First-principles data

compound & space group & functional & result \\
\hline
CuF$_6$MgRh & P4$_2$nm & r²SCAN & elastic shear modulus 27.7 GPa; Young modulus 76.4 GPa; transverse contraction ratio 0.38; mass per unit volume 4.75 g/cc; bulk modulus under hydrostatic loading 104 GPa; elastic anisotropy index Aᵁ 2.0 \\
Si$_2$Te$_3$ & C2 & r²SCAN & elastic shear modulus 8 GPa; Young modulus 20 GPa \\
Pd$_2$SiSnSr & P4/nmm & r²SCAN & elastic shear modulus 34.0 GPa; Young modulus 91.0 GPa; transverse contraction ratio 0.34; mass per unit volume 7.20 g/cc; bulk modulus under hydrostatic loading 92.7 GPa; elastic anisotropy index Aᵁ 0.67 \\
AsCuGeHf & P4/nmm & r²SCAN & elastic shear modulus 74.8 GPa; Young modulus 188 GPa; transverse contraction ratio 0.26; mass per unit volume 9.89 g/cc; bulk modulus under hydrostatic loading 129 GPa; elastic anisotropy index Aᵁ 0.19 \\